First-principles data

U2Co2Sn (P4/mbm), (100) surface, 3.6 Å film
functional: PBEsol+SOC
WF: 3.06 eV

tetragonal FeSn4 (P4/mmm), (101)-oriented surface
functional: r²SCAN
WF: 4.17 eV

monoclinic Co2Ir (Cm), (100)-oriented surface, top layer Co, then Ir
functional: r²SCAN
WF: 4.72 eV

orthorhombic Ti3SiN (Cmcm), (011)-oriented surface
functional: r²SCAN+rVV10
WF: 3.82 eV

rhombohedral Sr4Ta3VO12 (R-3), (0001)-oriented surface
functional: r²SCAN
WF: 2.96 eV

trigonal Y3Zr2N4 (P-3m1), (02-27)-oriented surface
functional: r²SCAN
WF: 2.57 eV

tetragonal LiPdH (P4/mmm), (110)-oriented surface, 21.4 Å film
functional: WC
WF: 3.45 eV

rhombohedral SrMo2(PO4)3 (R-3c), (10-14)-oriented surface, top layer O, then O and Mo
functional: r²SCAN
WF: 4.96 eV

tetragonal PtCu8 (I4/mmm), (001)-oriented surface, 3.6 Å film
functional: PBEsol
WF: 4.93 eV

orthorhombic RhPt5 (Cmmm), (100)-oriented surface, 9.7 Å film
functional: PBEsol
WF: 5.72 eV

Ti4ON3 (Pm-3m), (210) surface, ending in TiO (out of Ti2ON) over Ti2N2
functional: r²SCAN
WF: 2.40 eV

monoclinic BaPtAuBiSb (P21/m), (010)-oriented surface, 4.8 Å film
functional: PBEsol
WF: 3.22 eV